First-principles data

NaCl-type lanthanum monosulfide
functional: B3LYP
TO phonon frequency at Γ: 246 cm^-1

B1 lithium hydride
functional: optB86b-vdW
TO phonon frequency at Γ: 588 cm^-1
observed: zone-centre TO phonon 584 cm⁻¹ (table mostly at 300 K)

zinc-blende ZnS (F-43m)
functional: vdW-DF-cx
TO phonon frequency at Γ: 276 cm^-1
observed: zone-centre TO phonon 271 cm⁻¹ (zincblende, 300 K)